Simulation summary

GdRuO4 [P-1]; r²SCAN (remark: not an altermagnet); spin polarisation of a current along its best direction: 0.00 %; largest altermagnetic splitting: 0.00 eV; mean altermagnetic splitting: 0.000 eV